At the r²SCAN level, triclinic Y11Nb3O24 in P1, no. 1 (remark: signs depend on the cell's orientation) shows a piezoelectric stress constant (e21) of 0.21 C m⁻², a piezoelectric stress constant (e22) of 0.34 C m⁻², a piezoelectric stress constant (e23) of 0.71 C m⁻², a piezoelectric stress constant (e24) of -0.04 C m⁻², a piezoelectric stress constant (e25) of -0.25 C m⁻² and a piezoelectric stress constant (e26) of -0.34 C m⁻². At the r²SCAN level, Cu2SiSe3 in Cc (remark: signs depend on the cell's orientation) shows a piezoelectric stress constant (e31) of 0.00 C m⁻², a piezoelectric stress constant (e32) of -0.05 C m⁻², a piezoelectric stress constant (e33) of 0.21 C m⁻² and a piezoelectric stress constant (e35) of -0.02 C m⁻². According to r²SCAN, orthorhombic CdGaON in Pca2_1, no. 29 (remark: signs depend on the cell's orientation) has a piezoelectric stress constant (e15) of -0.35 C m⁻², a piezoelectric stress constant (e24) of -0.40 C m⁻², a piezoelectric stress constant (e31) of -0.58 C m⁻², a piezoelectric stress constant (e32) of -0.70 C m⁻² and a piezoelectric stress constant (e33) of 1.39 C m⁻². According to r²SCAN, monoclinic Rb5Li6B11O22 in C2, no. 5 (remark: signs depend on the cell's orientation) has a piezoelectric stress constant (e14) of 0.07 C m⁻², a piezoelectric stress constant (e16) of 0.02 C m⁻², a piezoelectric stress constant (e21) of 0.19 C m⁻², a piezoelectric stress constant (e22) of -0.03 C m⁻², a piezoelectric stress constant (e23) of 0.18 C m⁻² and a piezoelectric stress constant (e25) of -0.02 C m⁻².